Simulation summary

PET-MAD-S 1.6 (machine-learned potential) gives trigonal Au5Cu (space group P-3m1, no. 164) a unit cell volume (Z = 1) of 101.3 Å³.